Calculated properties

r2SCAN with spin–orbit coupling gives free carriers (electrons) in Sr6Se5 (space group C2/m, monoclinic) (remark: The undoped crystal's own electrons and holes change the coefficient by 10 μV/K or more up to 10¹⁹ per cm³ at 600 K and up to 10²⁰ at 900 K, and the second set's often at heavier doping and lower temperature too. Those values hang on the gap, and on giving electrons and holes the same relaxation time. r2SCAN usually makes a gap too narrow. HSE06 gives these bands a gap of 0.71 eV) a highest power factor over relaxation time (300 K) of 11 ×10¹⁰ W/(m K² s), a highest power factor over relaxation time (600 K) of 26 ×10¹⁰ W/(m K² s) and a highest power factor over relaxation time (900 K) of 39 ×10¹⁰ W/(m K² s).

r2SCAN+rVV10 predicts that GaSbO3 (space group R-3, rhombohedral) (for T = 600 K) has a cubic forces at classical thermal displacements percent of harmonic of 22, a four phonon percent of heat carrying phonons scattering of 7 and a tunnelling percent of conductivity of 4.

r2SCAN meta-GGA predicts that DyReB4 (space group Pbam, orthorhombic) has an elastic constant (C44) of 200 GPa, an elastic constant (C55) of 205 GPa and an elastic constant (C66) of 227 GPa.

HSE06 hybrid DFT gives Fe at an interstitial site (Fe_i) in anatase titanium dioxide (remark: further charges may be stable) an emission width at 300 K (electron capture at charge +4) of 0.75 eV.

mBEEF gives 2H-tantalum disulfide (space group P63/mmc, hexagonal) ((0001)-plane biaxial strain: +1%) a density of states within about 0.2 eV of the Fermi level of 0.809 states/eV per atom.

HSE06 with spin–orbit coupling gives holes in double perovskite La2MgGeO6 a Seebeck coefficient at 600 K (doping 1e+18 per cm³) of 829 μV/K, a Seebeck coefficient at 600 K (doping 1e+19 per cm³) of 631 μV/K, a Seebeck coefficient at 600 K (doping 1e+20 per cm³) of 432 μV/K and a Seebeck coefficient at 600 K (doping 1e+21 per cm³) of 234 μV/K.

r2SCAN meta-GGA predicts that CaGaAl (space group P-6m2, hexagonal) has a unscreened plasma energy of free electrons of 5.28 eV, a least unscreened plasma energy over polarisations of 4.04 eV, a lowest plasmon of 13.22 eV, a sunlight absorbed by an opaque piece of 40 %, a daylight through a 10 nm film of 23 % and a width of hyperbolic range of 0.62 eV.

HSE06 with r2SCAN's spin-orbit shift predicts that 1L-Cu2WS4/1L-WS2 has a theoretical lower sheet's gap of 2.04 eV and a theoretical upper sheet's gap of 2.48 eV.

DFT (PBEsol) gives Cs2LaBiSe4 (space group P2/m, monoclinic) a bulk modulus of 35 GPa.

PBEsol+DMFT gives DyCo2Ge2 (space group I4/mmm, tetragonal) a largest lasting moment of a d shell in the paramagnet of 0.200 μB, a largest instantaneous moment of a d shell of 1.409 μB and a mass enhancement of the quasiparticles of 1.326.

r2SCAN meta-GGA gives Y5Si3C (space group P63/mcm) an absorption of a small sphere in water (400 to 700 nm) of 16 μm²/μm³ and an absorption of a small sphere in water (700 to 1350 nm) of 6.6 μm²/μm³.

r2SCAN+rVV10 and r2SCAN predicts that CuIn3P2Te2 (space group P-4m2, tetragonal) has a largest shear thickness coupling k2 of 0.0 %, a largest clamped film e31f of 0.01 C/m² and a largest harvesting figure of 0 GPa.

r2SCAN+rVV10 predicts that Li7Ga3C18 (space group P3m1, trigonal) has a volume of 10.1 Å³/atom.

HISS+SOC gives VWCu2 (space group Cmmm, orthorhombic) a density of states within about 0.2 eV of the Fermi level of 0.622 states/eV per atom and a mean Fermi velocity of 4.018 10⁵ m/s.

r2SCAN meta-GGA predicts that Sr2ZrPt4Ga3 (space group P-4m2, tetragonal) has a resistivity times mean free path along worst axis of 83.1 ×10⁻¹⁶ Ω m².

r2SCAN meta-GGA gives CoPd2Te2 (space group Ibam, orthorhombic) a sizes of spin moments (with spin-orbit coupling, Co) of 0.46 μB.

HSE06 hybrid DFT predicts that a 2D form of copper germanate has an electron affinity of 4.61 eV.

r2SCAN meta-GGA predicts that Ba2BrF3 (space group P-3m1, trigonal) has a nearest neighbours (Ba–F) of 2.59 Å, a nearest neighbours (F–F) of 2.84 Å and a nearest neighbours (Ba–Br) of 3.49 Å.

r2SCAN meta-GGA gives La2ScAlS6 (space group P21/c, monoclinic) a rms displacement along one axis at 0 K (La) of 0.038 Å, a rms displacement along one axis at 0 K (Sc) of 0.046 Å, a rms displacement along one axis at 0 K (Al) of 0.054 Å and a rms displacement along one axis at 0 K (S) of 0.052 Å.

Measurements on In2S3 (β, I41/amd) find a band gap of 2.0 eV (direct). r2SCAN meta-GGA gives indium sulfide (space group P21/m, monoclinic) a r2SCAN gap without the coupling of 1.83 eV.

HISS gives a (100)-oriented film of ordered Hf0.5Ti0.5C (≈10-Å-thick layer, film plane {110} in the underlying cubic frame) a theoretical band gap of 0.00 eV.

r2SCAN meta-GGA predicts that ordered Rb0.5K0.5InPb (space group P4mm, tetragonal) has a wavelength (dip in reflectance) of 600 nm and a reflectance (dip in reflectance) of 40 %.

r2SCAN+U predicts that KMo5O13 (space group P21) has a mean phonon frequency (K) of 109 cm-1, a mean phonon frequency (Mo) of 244 cm-1 and a mean phonon frequency (O) of 428 cm-1.

r2SCAN with spin–orbit coupling predicts that Cu2CdSiSe4 (space group Pmn21, orthorhombic) (remark: The undoped crystal's own electrons and holes change the coefficient by 10 μV/K or more up to 10¹⁸ per cm³ at 900 K, and the second set's often at heavier doping and lower temperature too. Those values hang on the gap, and on giving electrons and holes the same relaxation time. r2SCAN usually makes a gap too narrow. HSE06 gives these bands a gap of 1.53 eV) has a undoped conductivity over relaxation time (600 K) of 0.0021 ×10¹⁸ per Ω m s and a undoped conductivity over relaxation time (900 K) of 0.052 ×10¹⁸ per Ω m s.

r2SCAN meta-GGA predicts that BaFe2Se4(100) (space group I4/m, tetragonal) (thickness t = 3.8 Å) (remark: doubtful) has a surface energy of -0.03 J/m2.

r2SCAN shifted to the HSE06 gap with spin–orbit coupling predicts that KHgTlTe (space group F-43m) has a direct absorption at 589 nm of 31 per μm and an efficiency of an ideal solar cell 0.5 μm thick by direct absorption of 32.2 %.

HSE06 hybrid DFT gives F on O's site in Bi2(SO4)(TeO3)2 (space group C2/c) (site 8f at 0.2 0.27 0.62) (remark: further charges may be stable) a transition level above valence band (+1/-1) of 3.14 eV and a transition level below conduction band (+1/-1) of 1.80 eV.

HSE06 with spin–orbit coupling predicts that Ge3Te2Se (space group Pmmn, orthorhombic) has a undoped Seebeck coefficient with scattering by density of states (900 K) of 250 μV/K.

r2SCAN meta-GGA predicts that CaY2MgAu4 (space group R-3m, rhombohedral) has a formation energy of -0.83 eV/atom.

r2SCAN meta-GGA predicts that Rb4K3Au3O2 (space group Immm, orthorhombic) has a volume of 33.2 Å³/atom.

r2SCAN+rVV10 gives ScMnInBi3 (space group P63mc) a volume of 27.2 Å³/atom.

r2SCAN+rVV10 predicts that Sr7Br2Cl12 (space group P-6) has a mean electron effective mass of 0.52 m_e.